First-principles data

- orthorhombic Ga2Mg5O8 [Immm]: DFT-HSE06 magnetic moment per formula unit 0.00 μB
- tetragonal Al2GeN4Zn [I-4]: DFT-r2SCAN magnetic moment per formula unit 0.00 μB
- cubic tricesium antimonide [Fm-3m]: HSEsol net moment 0.00 μB/formula unit
- titanite-type CaGe2O5 [C2/c]: DFT-r2SCAN total magnetic moment per formula unit 0.00 μB
- rhombohedral AsF6Fe [R-3]: DFT (LDA) (remark: not the ground state) magnetic moment 4.97 μB/formula unit
- monoclinic Al2O3 (aluminum(III) oxide) [C2/c]: DFT-r2SCAN total magnetic moment per formula unit 0.00 μB
- cubic Ir2TiZn [Fm-3m]: DFT-r2SCAN net moment per formula unit 0.00 μB
- monoclinic CGa7 [C2/m]: DFT-r2SCAN net moment 0.00 μB/formula unit
- rhombohedral CaLa4N3O2 [R-3m]: r²SCAN+rVV10 total spin moment 0.00 μB/formula unit
- rock salt thulium monoarsenide [Fm-3m]: r²SCAN+D4 (remark: other calculations of this phase find no net moment) net magnetic moment per f.u. 1.78 Bohr magnetons
- Fe2Pt3Ni7 [C2/m]: SOGGA (remark: another spin order may be lower) magnetic moment 11.69 μB per formula unit
- triclinic Ba2LaO6Ru [P-1]: DFT-HSE06 (remark: another spin order may be lower) total magnetic moment 3.0 μB/formula unit